{"compound": "TlThF5", "space_group": "P21/c", "method": "DFT-r2SCAN", "occupation n_6s per Tl atom": 1.9, "normalized first moment of the occupied Tl 6s projected density of states about the VBM [eV]": -1.49, "occupation n_6p per Tl atom": 0.4, "normalized first moment of the occupied Tl 6p projected density of states about the VBM [eV]": -2.78, "occupation n_6d per Th atom": 1.1, "normalized first moment of the occupied Th 6d projected density of states about the VBM [eV]": -3.64}
{"compound": "La2Cu2Ga3", "space_group": "Cmcm", "method": "DFT-r2SCAN", "occupation n_5d per La atom": 2.2, "centroid of the occupied La 5d PDOS (EF = 0) [eV]": -2.05, "occupation n_4f per La atom": 0.1, "centroid of the occupied La 4f PDOS (EF = 0) [eV]": -1.39, "occupation n_3d per Cu atom": 9.7, "centroid of the occupied Cu 3d PDOS (EF = 0) [eV]": -2.89}
{"compound": "TaFe4Ru", "space_group": "F-43m", "method": "DFT-r2SCAN", "occupation n_5d per Ta atom": 4.0, "centroid of the occupied Ta 5d PDOS (EF = 0) [eV]": -2.79, "occupation n_3d per Fe atom": 6.7, "centroid of the occupied Fe 3d PDOS (EF = 0) [eV]": -2.80, "occupation n_4d per Ru atom": 7.3, "centroid of the occupied Ru 4d PDOS (EF = 0) [eV]": -2.66}
{"compound": "Mg8Ag6Sn", "space_group": "R-3", "method": "DFT-r2SCAN", "occupation n_4d per Ag atom": 9.9, "centroid of the occupied Ag 4d PDOS (EF = 0) [eV]": -5.42, "occupation n_5s per Sn atom": 1.7, "centroid of the occupied Sn 5s PDOS (EF = 0) [eV]": -7.45, "occupation n_5p per Sn atom": 3.7, "centroid of the occupied Sn 5p PDOS (EF = 0) [eV]": -2.89}
{"compound": "LiCe2In3", "space_group": "P63/mmc", "method": "DFT-r2SCAN", "occupation n_5d per Ce atom": 2.2, "centroid of the occupied Ce 5d PDOS (EF = 0) [eV]": -1.52, "occupation n_4f per Ce atom": 1.1, "centroid of the occupied Ce 4f PDOS (EF = 0) [eV]": -0.41, "occupation n_5s per In atom": 1.1, "centroid of the occupied In 5s PDOS (EF = 0) [eV]": -5.43}
{"compound": "Pd5SnAs", "space_group": "P4/mmm", "method": "DFT-r2SCAN", "occupation n_4s per As atom": 1.6, "centroid of the occupied As 4s PDOS (EF = 0) [eV]": -12.62, "occupation n_4p per As atom": 3.5, "centroid of the occupied As 4p PDOS (EF = 0) [eV]": -5.12}
{"compound": "Sr5Ca3Mn5Ti3O24", "space_group": "P1", "method": "r²SCAN+U", "occupation n_3d per Mn atom": 4.8, "normalized first moment of the occupied Mn 3d projected density of states about the VBM [eV]": -4.13, "occupation n_3d per Ti atom": 1.9, "normalized first moment of the occupied Ti 3d projected density of states about the VBM [eV]": -3.30, "occupation n_2p per O atom": 5.1, "normalized first moment of the occupied O 2p projected density of states about the VBM [eV]": -2.29}
{"compound": "KTlMnBr4", "space_group": "P21/m", "method": "r²SCAN+U+rVV10", "occupation n_3p per K atom": 6.0, "normalized first moment of the occupied K 3p projected density of states about the VBM [eV]": -12.23, "occupation n_6s per Tl atom": 2.0, "normalized first moment of the occupied Tl 6s projected density of states about the VBM [eV]": -3.34, "occupation n_6p per Tl atom": 0.8, "occupation n_3d per Mn atom": 5.2}
{"compound": "Ba2Sr2Pt", "space_group": "C2/m", "method": "r²SCAN+rVV10", "occupation n_5p per Ba atom": 6.0, "centroid of the occupied Ba 5p PDOS (EF = 0) [eV]": -14.43, "occupation n_5d per Pt atom": 9.5, "centroid of the occupied Pt 5d PDOS (EF = 0) [eV]": -3.18}
{"compound": "ScAgZn", "space_group": "P63/mmc", "method": "DFT-r2SCAN", "occupation n_3d per Sc atom": 2.0, "centroid of the occupied Sc 3d PDOS (EF = 0) [eV]": -1.69, "occupation n_4d per Ag atom": 9.8, "centroid of the occupied Ag 4d PDOS (EF = 0) [eV]": -5.28, "occupation n_3d per Zn atom": 10, "centroid of the occupied Zn 3d PDOS (EF = 0) [eV]": -7.33}
{"compound": "V7W", "space_group": "R-3m", "method": "DFT-r2SCAN", "occupation n_3d per V atom": 4.0, "centroid of the occupied V 3d PDOS (EF = 0) [eV]": -1.41, "occupation n_5d per W atom": 5.2, "centroid of the occupied W 5d PDOS (EF = 0) [eV]": -2.30}
{"compound": "Y3ZnGe3", "space_group": "C2/m", "method": "DFT-r2SCAN", "occupation n_4p per Ge atom": 3.1, "centroid of the occupied Ge 4p PDOS (EF = 0) [eV]": -2.83}
{"compound": "BiO(NO3)", "space_group": "Pcca", "method": "r²SCAN+rVV10", "occupation n_6s per Bi atom": 1.8, "normalized first moment of the occupied Bi 6s projected density of states about the VBM [eV]": -7.97, "occupation n_6p per Bi atom": 1.3, "normalized first moment of the occupied Bi 6p projected density of states about the VBM [eV]": -3.84, "occupation n_2p per N atom": 1.8, "normalized first moment of the occupied N 2p projected density of states about the VBM [eV]": -7.79}
{"compound": "ScAuZnIn", "space_group": "F-43m", "method": "DFT-r2SCAN", "occupation n_5s per In atom": 1.3, "centroid of the occupied In 5s PDOS (EF = 0) [eV]": -6.81, "occupation n_5p per In atom": 3.0, "centroid of the occupied In 5p PDOS (EF = 0) [eV]": -3.69}
{"compound": "Cs3HSe2O8", "space_group": "C2/c", "method": "DFT-r2SCAN", "occupation n_5p per Cs atom": 6.0, "normalized first moment of the occupied Cs 5p projected density of states about the VBM [eV]": -5.52, "occupation n_1s per H atom": 0.4, "normalized first moment of the occupied H 1s projected density of states about the VBM [eV]": -6.93, "occupation n_4p per Se atom": 1.4, "normalized first moment of the occupied Se 4p projected density of states about the VBM [eV]": -4.72}
{"compound": "C8H9BrN2O4", "space_group": "P-1", "method": "r²SCAN+rVV10", "occupation n_2p per C atom": 2.6, "normalized first moment of the occupied C 2p projected density of states about the VBM [eV]": -5.51, "occupation n_1s per H atom": 0.6, "normalized first moment of the occupied H 1s projected density of states about the VBM [eV]": -6.08, "occupation n_2p per O atom": 4.4, "normalized first moment of the occupied O 2p projected density of states about the VBM [eV]": -4.41}
{"compound": "BaPd4As2", "space_group": "Cmmm", "method": "DFT-r2SCAN", "occupation n_4p per As atom": 3.8, "centroid of the occupied As 4p PDOS (EF = 0) [eV]": -3.67}
{"compound": "MgPd6Cu2", "space_group": "P-3m1", "method": "DFT-r2SCAN", "occupation n_4d per Pd atom": 9.5, "centroid of the occupied Pd 4d PDOS (EF = 0) [eV]": -2.45, "occupation n_3d per Cu atom": 9.8, "centroid of the occupied Cu 3d PDOS (EF = 0) [eV]": -1.97}
{"compound": "Ag5In3", "space_group": "Cmmm", "method": "DFT-r2SCAN", "occupation n_4d per Ag atom": 9.8, "centroid of the occupied Ag 4d PDOS (EF = 0) [eV]": -5.23, "occupation n_5s per In atom": 1.3, "centroid of the occupied In 5s PDOS (EF = 0) [eV]": -5.83, "occupation n_5p per In atom": 2.4, "centroid of the occupied In 5p PDOS (EF = 0) [eV]": -3.49}
{"compound": "ZrNiGe", "space_group": "P21/m", "method": "DFT-r2SCAN", "occupation n_4p per Ge atom": 3.2, "centroid of the occupied Ge 4p PDOS (EF = 0) [eV]": -3.56}
{"compound": "Sm2Si2O7", "space_group": "P-1", "method": "DFT-r2SCAN", "occupation n_5d per Sm atom": 1.1, "normalized first moment of the occupied Sm 5d projected density of states about the VBM [eV]": -2.51, "occupation n_3p per Si atom": 0.9, "normalized first moment of the occupied Si 3p projected density of states about the VBM [eV]": -3.71, "occupation n_2p per O atom": 5.0, "normalized first moment of the occupied O 2p projected density of states about the VBM [eV]": -2.06}
{"compound": "C12H13BrO3", "space_group": "P21", "method": "r²SCAN+rVV10", "occupation n_4p per Br atom": 5.0, "normalized first moment of the occupied Br 4p projected density of states about the VBM [eV]": -2.11}
{"compound": "LaFeTh2N5", "space_group": "I4/mcm", "method": "DFT-r2SCAN", "occupation n_5d per La atom": 1.3, "centroid of the occupied La 5d PDOS (EF = 0) [eV]": -3.21, "occupation n_4f per La atom": 0.2, "centroid of the occupied La 4f PDOS (EF = 0) [eV]": -2.19, "occupation n_3d per Fe atom": 6.0, "centroid of the occupied Fe 3d PDOS (EF = 0) [eV]": -4.44}
{"compound": "Hf6AuSb2", "space_group": "P-62m", "method": "DFT-r2SCAN", "occupation n_5d per Hf atom": 3.2, "centroid of the occupied Hf 5d PDOS (EF = 0) [eV]": -2.03, "occupation n_5d per Au atom": 9.3, "centroid of the occupied Au 5d PDOS (EF = 0) [eV]": -6.18, "occupation n_5s per Sb atom": 1.4, "centroid of the occupied Sb 5s PDOS (EF = 0) [eV]": -10.66}
{"compound": "Tl2HgSnTe4", "space_group": "I-42m", "method": "r²SCAN+rVV10", "occupation n_6s per Tl atom": 1.9, "normalized first moment of the occupied Tl 6s projected density of states about the VBM [eV]": -5.00, "occupation n_6p per Tl atom": 1.1, "occupation n_5d per Hg atom": 10, "normalized first moment of the occupied Hg 5d projected density of states about the VBM [eV]": -6.96, "occupation n_5s per Sn atom": 1.4}
{"compound": "ThSnCl6", "space_group": "P-31c", "method": "r²SCAN+rVV10", "occupation n_6d per Th atom": 2.0, "occupation n_5f per Th atom": 0.6, "normalized first moment of the occupied Th 5f projected density of states about the VBM [eV]": -2.24, "occupation n_5s per Sn atom": 1.9, "normalized first moment of the occupied Sn 5s projected density of states about the VBM [eV]": -4.51, "occupation n_5p per Sn atom": 1.2}
{"compound": "YSc2Mg2", "space_group": "Cmcm", "method": "DFT-r2SCAN", "occupation n_4d per Y atom": 2.5, "centroid of the occupied Y 4d PDOS (EF = 0) [eV]": -1.10, "occupation n_3d per Sc atom": 1.9, "centroid of the occupied Sc 3d PDOS (EF = 0) [eV]": -0.85}
{"compound": "Mg2Rh5B2As", "space_group": "P4/mbm", "method": "DFT-r2SCAN", "occupation n_4p per As atom": 3.5, "centroid of the occupied As 4p PDOS (EF = 0) [eV]": -5.23}
{"compound": "BaAu3Al2", "space_group": "Cmcm", "method": "DFT-r2SCAN", "occupation n_5p per Ba atom": 6.0, "centroid of the occupied Ba 5p PDOS (EF = 0) [eV]": -13.97, "occupation n_5d per Au atom": 9.7, "centroid of the occupied Au 5d PDOS (EF = 0) [eV]": -5.11, "occupation n_3p per Al atom": 2.6, "centroid of the occupied Al 3p PDOS (EF = 0) [eV]": -3.62}
{"compound": "Ti3Cu3Ga2", "space_group": "Pmmm", "method": "DFT-r2SCAN", "occupation n_3d per Ti atom": 3.0, "centroid of the occupied Ti 3d PDOS (EF = 0) [eV]": -1.74, "occupation n_3d per Cu atom": 9.7, "centroid of the occupied Cu 3d PDOS (EF = 0) [eV]": -3.28, "occupation n_4s per Ga atom": 1.3, "centroid of the occupied Ga 4s PDOS (EF = 0) [eV]": -6.87}
{"compound": "Ba2InGa4Ge3", "space_group": "P-4m2", "method": "DFT-r2SCAN", "occupation n_4s per Ga atom": 1.2, "centroid of the occupied Ga 4s PDOS (EF = 0) [eV]": -6.42, "occupation n_4p per Ga atom": 2.2, "centroid of the occupied Ga 4p PDOS (EF = 0) [eV]": -3.86, "occupation n_4s per Ge atom": 1.4, "centroid of the occupied Ge 4s PDOS (EF = 0) [eV]": -8.61}
{"compound": "Tl3PbPu2S6", "space_group": "C2/m", "method": "r²SCAN+rVV10", "occupation n_6s per Tl atom": 1.9, "centroid of the occupied Tl 6s PDOS (EF = 0) [eV]": -4.74, "occupation n_6p per Tl atom": 0.9, "occupation n_6s per Pb atom": 1.9, "centroid of the occupied Pb 6s PDOS (EF = 0) [eV]": -7.06, "occupation n_6p per Pb atom": 1.4}